[BLYP] bismuthinite (Bi2S3) (Pnma) (remark: it relaxed far from the starting structure; from a calculation that gave no moduli): elastic constant C11 = 2.6 GPa, elastic constant C12 = 1.0 GPa, elastic constant C13 = 5.9 GPa, elastic constant C33 = 27.3 GPa, elastic constant C44 = 16.3 GPa, elastic constant C66 = -4.2 GPa
[SevenNet-0 (machine-learned potential)] BaPt2Cu2 (I4/mmm): elastic constant C11 = 133.0 GPa, elastic constant C12 = 52.49 GPa, elastic constant C13 = 86.29 GPa, elastic constant C33 = 112.4 GPa, elastic constant C44 = -33.79 GPa
[PET-MAD-S 1.6+D3(BJ) (machine-learned potential)] Cu2TeF6 (R-3): elastic constant C11 = 68.21 GPa, elastic constant C12 = 81.79 GPa, elastic constant C13 = 17.52 GPa, elastic constant C33 = 25.40 GPa, elastic constant C44 = 26.36 GPa
[MACE-MPA-0 (machine-learned potential)] Ca4Ir4Si3Ge (R3): elastic constant C11 = 108.9 GPa, elastic constant C12 = 80.46 GPa, elastic constant C13 = 70.00 GPa, elastic constant C33 = 132.5 GPa, elastic constant C44 = 10.28 GPa
[MACE-MPA-0 (machine-learned potential)] BaHfSe3 (R-3c): elastic constant C11 = 89.74 GPa, elastic constant C12 = 53.58 GPa, elastic constant C13 = 37.93 GPa, elastic constant C33 = 73.27 GPa, elastic constant C44 = -10.94 GPa
[PET-OMAD-S (machine-learned potential)] HgPbS2 (P-4m2) (remark: doubtful: the cell is unstable against strain in DFT): elastic constant C11 = 61.68 GPa, elastic constant C12 = 39.77 GPa, elastic constant C13 = 40.46 GPa, elastic constant C33 = 57.03 GPa, elastic constant C44 = -49.32 GPa
[DFT-PBEsol] Rh2CoNiAl4 (R-3m) (remark: doubtful: the cell is unstable against strain in DFT): elastic constant C11 = 305.7 GPa, elastic constant C12 = 163.3 GPa, elastic constant C13 = 114.7 GPa, elastic constant C33 = 355.2 GPa, elastic constant C44 = 23.54 GPa
[MACE-MPA-0 (machine-learned potential)] BaLaP2O8 (P-3m1): elastic constant C11 = 95.43 GPa, elastic constant C12 = 45.56 GPa, elastic constant C13 = 33.21 GPa, elastic constant C33 = 74.97 GPa, elastic constant C44 = 8.54 GPa
[PET-MAD-S 1.6 (machine-learned potential)] SrAu4Sb2 (R-3m): elastic constant C11 = 102.3 GPa, elastic constant C12 = 90.92 GPa, elastic constant C13 = 48.68 GPa, elastic constant C33 = 63.00 GPa, elastic constant C44 = 2.87 GPa
[DFT-r2SCAN] ordered PbS0.5Se0.25Te0.25 (P3m1): elastic constant C11 = 37.42 GPa, elastic constant C12 = 42.45 GPa, elastic constant C13 = 26.30 GPa, elastic constant C33 = 22.67 GPa, elastic constant C44 = 7.14 GPa
[PBE+D3] Mg7Si4O14(OH)2 (C2) (remark: in the model cell's axes, which needn't be the real crystal's): elastic constant C11 = 252 GPa, elastic constant C12 = 65.4 GPa, elastic constant C13 = 86.4 GPa, elastic constant C33 = 273 GPa, elastic constant C44 = 86.8 GPa, elastic constant C66 = 81.3 GPa
[PET-OMAD-S (machine-learned potential)] ordered ZnSn2Se2.5Te0.5 (P3m1): elastic constant C11 = 34.82 GPa, elastic constant C12 = 64.15 GPa, elastic constant C13 = 29.52 GPa, elastic constant C33 = 55.96 GPa, elastic constant C44 = -33.46 GPa
[MACE-MPA-0 (machine-learned potential)] CuAlO2 (I-42d): elastic constant C11 = 135.8 GPa, elastic constant C12 = 147.4 GPa, elastic constant C13 = 115.7 GPa, elastic constant C33 = 177.8 GPa, elastic constant C44 = 50.86 GPa, maximum phonon frequency at Γ (simulation cell) = 749.3 1/cm
[SG4] BiSbO4 (I41/a) (remark: doubtful: the cell is unstable against strain in DFT): elastic constant C11 = 177.4 GPa, elastic constant C12 = 166.4 GPa, elastic constant C13 = 76.07 GPa, elastic constant C33 = 161.6 GPa, elastic constant C44 = 18.20 GPa
[r2SCAN0] GaV4S8 (F-43m) (remark: in the listed cell's axes, as a mean over any domains of the calculated Pmn2_1 structure): elastic constant C11 = 105 GPa, elastic constant C12 = 44.9 GPa, elastic constant C13 = 44.9 GPa, elastic constant C33 = 105 GPa, elastic constant C44 = 49.8 GPa, elastic constant C66 = 49.8 GPa